Simulation summary

CoHg3RbF9 [P-6c2, #188] by PBE+U -> unit-cell volume 557.8 Å³, number of formula units Z 2
calcite-type InBO3 [R-3c] by PBE -> unit-cell volume (hexagonal axes, 30 atoms) 326.1 Å³
ThHo8 [I4/mmm, #139] by r2SCAN -> unit-cell volume 565.4 Å³, number of formula units Z 2
Bi4GeTe7 [P-3m1, #164] by r2SCAN -> unit-cell volume (12 atoms) 417.6 Å³